Computed values

Q: What does DFT-HSE06 give for the Ni_Mg defect in ordered Mg0.25Zn0.75Se (I-42m)?
A: The acceptor ionization energy (-/0) is 2.05 eV and the (-/0) level's depth below the conduction band minimum is 0.63 eV.

Task: estimate the DFT-r2SCAN result for bismuth oxyfluoride (R-3m) (at the lattice parameters of ErOF) (remark: without LO-TO splitting).
Answer: maximum zone-center phonon frequency (no LO-TO splitting) 542 cm^-1

Q: What does r²SCAN+U give for Cu2FeGaO4 (P-3m1)?
A: The shortest Cu–O bond length is 1.83 Å, the shortest Ga–O bond length is 2.00 Å and the shortest Fe–O bond length is 2.02 Å.

Task: estimate the DFT-r2SCAN result for YZnSi (P6_3/mmc).
Answer: ħω_p (intraband, unscreened) 3.71 eV, minimum principal-axis bare plasma energy ħω_p,min 2.59 eV, ħω of the lowest plasmon 14.90 eV, percentage of solar radiation absorbed by an opaque slab 52 %, light transmittance τv of a 10 nm layer 27 % and hyperbolic bandwidth 0.00 eV